Computed values

We ran r²SCAN on CsGaO2 [Cmce] and found that its cell volume per atom is 19.3 Å³ per atom.